First-principles data

formula, space group, system, method, remark, result
Cd₀.₅Mg₀.₅GeAs₂, #122, randomly mixed alloy, r2SCAN+rVV10, -, volume 24.7 Å³ per atom
NiSbO(PO₄)₂, #62, -, r2SCAN+U shifted to the HSE06 gap, -, computed onset above band gap 0.24 eV; onset of direct absorption at 10 per μm 2.82 eV; direct absorption at 589 nm 0.00 per μm; efficiency of an ideal solar cell 0.5 μm thick by direct absorption 12.2 %
sodium thallium fluoride Na₅TlF₈, #82, -, r²SCAN, -, volume 11.8 Å³ per atom
calcium mercury uranium sulfide Ca₂HgUS₆, #146, -, r2SCAN+rVV10 shifted to the HSE06 gap, -, refractive index at 589 nm (across c) 2.79; refractive index at 589 nm (along c) 2.54
Zr-Ni-Ag compound ZrNi₄Ag, #216, "neutral missing Ag atom, periodic cell with 24 atoms", GGA-PBEsol, -, density of states within about 0.4 eV of the Fermi level 0.805 states/eV per atom
Ba-Ag-In compound Ba₂Ag₅In₃, #72, -, r²SCAN, -, states at the Fermi level 0.53 per eV per atom
lanthanum zinc aluminum silicide LaZnAl₂Si, #107, "Sr dopant on a La site, site fraction 1/9", r²SCAN, -, substitution energy 0.72 eV
SrAl2(PO4)2F2, P212121, -, r²SCAN, -, mean phonon frequency (Sr) 128 cm-1; mean phonon frequency (Al) 437 cm-1; mean phonon frequency (P) 663 cm-1; mean phonon frequency (O) 546 cm-1; mean phonon frequency (F) 365 cm-1
ErZnAsO, P4/nmm, -, "PBEsol, with HSE06's band energies", -, "acoustic phonons' share of the electrons' resistance, to the nearest 5% 5 %; momentum relaxation time of electrons 25 fs; electron mobility from full matrix elements, along the best axis 180 cm²/(V s); size of the Seebeck coefficient with 10¹⁸ electrons per cm³, by that model 330 μV/K; electrons' density-of-states mass on HSE06's bands 0.35 mₑ; electron mobility in the basal plane, where the crystal is tetragonal, trigonal or hexagonal 180 cm²/(V s)"
Hf₃Si₂ contact on indium arsenide (001), -, -, r2SCAN with HSE06 band edges, this method failed a lab check: a barrier's change between two contacts on one III–V crystal; this method failed a lab check: a barrier's change between two nitrides or other such compounds on Si or Ge, electron barrier -0.38 eV; hole barrier 0.63 eV
LiNbO3-type ZnSnO3, R3c, "N on O's site, in the growth that favours it most", r2SCAN with HSE06 band edges, -, formation energy with Fermi level in mid gap 2.78 eV
Cd₄SeS₃, #31, -, r²SCAN, -, band gap's slope at 300 K -0.40 meV/K; band gap's zero point shift -90 meV; band gap's shift at 300 K -175 meV; band gap's change from 0 to 300 K -85 meV; mean electronic permittivity 5.60